At the rVV10 level, a sheet of BiSb2GaSe6 (Cm) (3 layers) shows a cleavage energy of 0.41 J/m2. According to rVV10, a two-dimensional crystal of AuF2 (Cmce, no. 64) (layer count 4) has a cleavage energy of 0.49 J/m2. According to rVV10, a two-dimensional crystal of ordered WS1.5Te0.5 (P2/m, no. 10) (layer count 3) has a cleavage energy of 0.49 J/m2. According to rVV10, a two-dimensional crystal of HfSe3TeV (Cm, no. 8) (layer count 2) has a cleavage energy of 0.41 J/m2.